DFT results

crystal, space group, method, elastic constant C44 [GPa], Poisson's ratio (Hill average), longitudinal speed of sound in a polycrystal [km/s], transverse speed of sound in a polycrystal [km/s], elastic Debye temperature [K]
V4AuC2S, "P-6m2, No. 187", MACE-MPA-0 (machine-learned potential), 61.79, 0.322, 5.883, 3.015, 441.9
Sr2PdGa3, "P-6m2, No. 187", PET-OMat-S (machine-learned potential), 22.23, 0.291, 3.512, 1.908, 214.6
Sc4RuAu2Ga, "R-3m, No. 166", MACE-MPA-0 (machine-learned potential), 32.58, 0.325, 4.100, 2.087, 262.1
Fe9Al2Zn, "P-3m1, No. 164", PET-OMat-S (machine-learned potential), 46.72, 0.328, 5.291, 2.675, 388.1